## Rb2PbCl6 (Fm-3m)
PBEsol results
remark: without LO-TO splitting
highest optical phonon frequency at Γ: 274 1/cm

## TiMo2 (I4/mmm, tetragonal)
linear response in PBEsol results
electron-phonon coupling strength: 0.33

## W7Ta (Pm-3, cubic)
GFN1-xTB (tight binding) results
mean atomic volume: 17.3 Å3/atom

## CaC2-type BaO2, gap: HSE06, wavelength: 589, thickness: 500
an independent-particle absorption spectrum (r²SCAN+rVV10, shifted to HSE06's gap) results
calculated energy of the absorption threshold above the fundamental gap: 1.53 eV
refractive index at 589 nm: 1.85
double refraction for 589 nm light: 0.144
expt.: refractive index = 1.775 (at 589 nm, middle principal value)

## ordered Zr0.6Ti0.4O2 (C2/m, monoclinic)
LDA results
hole effective mass (harmonic mean over directions): 0.962 m_0

## K2CoO2 (Cmcm, orthorhombic)
r²SCAN+rVV10 results
energy relative to competing phases: 110 meV/atom

## FeF3 (P63/mcm, hexagonal)
r²SCAN+U results
remark: the magnetic order is undecided
largest site-resolved magnetic moment: 4.09 Bohr magnetons
magnetisation μ0M: 1.03 T
E(lowest non-FM order) − E(FM): 0.0 meV per magnetic atom
expt.: FeF3 (R-3c): saturation magnetisation = 0.004 T (300 K); FeF3 (pyrochlore, Fd-3m): ordered moment = 3.32 μB (for Fe, neutron diffraction)

## γ-Mg2SiO4, under uniaxial strain of +2.4% in the [001] direction
PBEsol results
electron band mass: 0.38 m_0

## K2ZnO2 (Ibam), start: r²SCAN
G0W0 from r²SCAN results
minimum direct G0W0 band gap (r2SCAN starting point): 4.43 eV
difference between the direct and fundamental band gaps (G0W0 from r2SCAN): 0.00 eV

## MgAl2Ge2 (P-3m1, trigonal)
PBE results
net magnetic moment μ: 0.00 μB/atom

## ZrRh6Si4 (P-6m2, hexagonal)
r2SCAN results
net magnetic moment μ: 0.00 μB/atom

## Mo3SeBr7 (P3m1, trigonal)
r²SCAN+U+rVV10 results
largest site-resolved magnetic moment: 2.33 Bohr magnetons
magnetisation μ0M: 0.00 T

## SrSnF4 (P4/nmm, tetragonal)
r²SCAN+rVV10 results
calculated band gap: 4.25 eV

## MnB2O4 (C2/c, monoclinic)
r²SCAN+U results
heat of formation: -2.50 eV/atom

## SmN (Fm-3m, cubic)
r2SCAN results
heat of formation: -1.73 eV/atom
expt.: formation enthalpy = -330 kJ/mol, or -1.71 eV/atom (rock salt)

## LiMn2N2 (Pc, monoclinic)
r2SCAN results
remark: the magnetic order is undecided
net magnetic moment μ: 0.00 μB/atom